Simulation summary

We ran PBEsol on TiRuIrGa [F-43m] and found that its frequency of the lowest Γ-point optical mode (negative values denote imaginary frequencies) is 196.3 cm^-1, its average linear thermal expansion coefficient at 300 K is 7.054 ppm/K, its Grüneisen constant γ at 300 K is 1.914, its heat capacity at 300 K under constant pressure is 93.56 J/(mol K) and its absolute entropy at 298.15 K is 116.16 J/(mol K).
When Si2C3 [C2/m] is calculated with PBEsol, the frequency of the lowest Γ-point optical mode (negative values denote imaginary frequencies) is 200.4 cm^-1, the average linear thermal expansion coefficient at 300 K is 3.602 ppm/K, the Grüneisen constant γ at 300 K is 0.936, the heat capacity at 300 K under constant pressure is 72.10 J/(mol K) and the absolute entropy at 298.15 K is 50.30 J/(mol K).
When SrCa₂Se₃ [P-3m1] is calculated with r2SCAN, the frequency of the lowest Γ-point optical mode (negative values denote imaginary frequencies) is 86.51 cm^-1, the average linear thermal expansion coefficient at 300 K is 13.99 ppm/K, the CTE perpendicular to c at 300 K is 14.05 ppm/K, the linear thermal expansion coefficient parallel to the c axis at 300 K is 13.89 ppm/K, the Grüneisen constant γ at 300 K is 1.449 and the heat capacity at 300 K under constant pressure is 146.34 J/(mol K).
We ran r2SCAN on Ba₃SSe₂ [P-3m1] and found that its frequency of the lowest Γ-point optical mode (negative values denote imaginary frequencies) is 60.90 cm^-1, its average linear thermal expansion coefficient at 300 K is 13.17 ppm/K, its CTE perpendicular to c at 300 K is 13.26 ppm/K, its linear thermal expansion coefficient parallel to the c axis at 300 K is 13.00 ppm/K, its Grüneisen constant γ at 300 K is 1.420 and its heat capacity at 300 K under constant pressure is 148.44 J/(mol K).
When Hf₂S [P-3m1] is calculated with PBEsol, the frequency of the lowest Γ-point optical mode (negative values denote imaginary frequencies) is 103.6 cm^-1, the average linear thermal expansion coefficient at 300 K is 6.624 ppm/K, the CTE perpendicular to c at 300 K is 4.113 ppm/K, the linear thermal expansion coefficient parallel to the c axis at 300 K is 11.65 ppm/K, the Grüneisen constant γ at 300 K is 1.423 and the heat capacity at 300 K under constant pressure is 69.99 J/(mol K).
When Hf₃TiCN₃ [Pm-3m] is calculated with r2SCAN, the frequency of the lowest Γ-point optical mode (negative values denote imaginary frequencies) is 149.5 cm^-1, the average linear thermal expansion coefficient at 300 K is 6.268 ppm/K, the Grüneisen constant γ at 300 K is 1.835, the heat capacity at 300 K under constant pressure is 157.60 J/(mol K) and the absolute entropy at 298.15 K is 160.88 J/(mol K).
We ran PET-OMAD-S (machine-learned potential) on InGaAlAs3 [Cm] and found that its frequency of the lowest Γ-point optical mode (negative values denote imaginary frequencies) is 55.46 cm^-1, its average linear thermal expansion coefficient at 300 K is 4.523 ppm/K, its Grüneisen constant γ at 300 K is 0.525, its heat capacity at 300 K under constant pressure is 139.08 J/(mol K) and its absolute entropy at 298.15 K is 207.66 J/(mol K).
We ran PBEsol on Cu2Al3 [P-3m1] and found that its frequency of the lowest Γ-point optical mode (negative values denote imaginary frequencies) is 124.2 cm^-1, its average linear thermal expansion coefficient at 300 K is 14.72 ppm/K, its CTE perpendicular to c at 300 K is 16.30 ppm/K, its linear thermal expansion coefficient parallel to the c axis at 300 K is 11.55 ppm/K, its Grüneisen constant γ at 300 K is 1.894 and its heat capacity at 300 K under constant pressure is 116.70 J/(mol K).
We ran r2SCAN on SrSnO₃ [Cmcm] and found that its frequency of the lowest Γ-point optical mode (negative values denote imaginary frequencies) is 93.54 cm^-1, its average linear thermal expansion coefficient at 300 K is 8.125 ppm/K, its Grüneisen constant γ at 300 K is 1.383, its heat capacity at 300 K under constant pressure is 101.15 J/(mol K) and its absolute entropy at 298.15 K is 102.95 J/(mol K).
We ran PBEsol on BeCd₂S₂Se [Imm2] and found that its frequency of the lowest Γ-point optical mode (negative values denote imaginary frequencies) is 43.17 cm^-1, its average linear thermal expansion coefficient at 300 K is 4.719 ppm/K, its Grüneisen constant γ at 300 K is 0.550, its heat capacity at 300 K under constant pressure is 134.34 J/(mol K) and its absolute entropy at 298.15 K is 192.96 J/(mol K).
When PbSi₅C₆ [C222] is calculated with PET-OMAD-S (machine-learned potential), the frequency of the lowest Γ-point optical mode (negative values denote imaginary frequencies) is 137.2 cm^-1, the average linear thermal expansion coefficient at 300 K is 2.875 ppm/K, the Grüneisen constant γ at 300 K is 0.757, the heat capacity at 300 K under constant pressure is 180.8 J/(mol K) and the absolute entropy at 298.15 K is 139.7 J/(mol K).
When SnSi5 [Imm2] is calculated with PET-OMAD-S (machine-learned potential), the frequency of the lowest Γ-point optical mode (negative values denote imaginary frequencies) is 80.73 cm^-1, the average linear thermal expansion coefficient at 300 K is 2.957 ppm/K, the Grüneisen constant γ at 300 K is 0.428, the heat capacity at 300 K under constant pressure is 125.94 J/(mol K) and the absolute entropy at 298.15 K is 146.70 J/(mol K).
When FeB-type HfSi is calculated with PBEsol, the frequency of the lowest Γ-point optical mode (negative values denote imaginary frequencies) is 111.1 cm^-1, the average linear thermal expansion coefficient at 300 K is 7.226 ppm/K, the Grüneisen constant γ at 300 K is 1.593, the heat capacity at 300 K under constant pressure is 44.78 J/(mol K) and the absolute entropy at 298.15 K is 53.86 J/(mol K).
We ran PBEsol on Sc₅YN₆ [P2/m] and found that its frequency of the lowest Γ-point optical mode (negative values denote imaginary frequencies) is 164.3 cm^-1, its average linear thermal expansion coefficient at 300 K is 8.240 ppm/K, its Grüneisen constant γ at 300 K is 1.832, its heat capacity at 300 K under constant pressure is 235.1 J/(mol K) and its absolute entropy at 298.15 K is 197.9 J/(mol K).
When RbCl (Fm-3m) is measured, the linear thermal expansion coefficient is 36 10⁻⁶/K (293 K), the linear thermal expansion coefficient is 35.4 10⁻⁶/K (300 K) and the heat capacity is 52.26 J/(mol K) (298.15 K). When RbCl (NaCl structure, Fm-3m) is measured, the Grüneisen parameter is 0 (low-temperature limit (T to 0 K)). When RbCl (rocksalt, Fm-3m) is measured, the linear thermal expansion coefficient is 35.5 10⁻⁶/K (293 K). We ran PBEsol on RbCl [P6₃/mmc] and found that its frequency of the lowest Γ-point optical mode (negative values denote imaginary frequencies) is 64.12 cm^-1, its average linear thermal expansion coefficient at 300 K is 39.09 ppm/K, its CTE perpendicular to c at 300 K is 39.00 ppm/K, its linear thermal expansion coefficient parallel to the c axis at 300 K is 39.26 ppm/K, its Grüneisen constant γ at 300 K is 1.625 and its heat capacity at 300 K under constant pressure is 51.78 J/(mol K).
When Ti₂Al [P6₃/mmc] is calculated with PBEsol, the frequency of the lowest Γ-point optical mode (negative values denote imaginary frequencies) is 125.0 cm^-1, the average linear thermal expansion coefficient at 300 K is 8.829 ppm/K, the Grüneisen constant γ at 300 K is 1.347, the heat capacity at 300 K under constant pressure is 70.08 J/(mol K) and the absolute entropy at 298.15 K is 79.41 J/(mol K).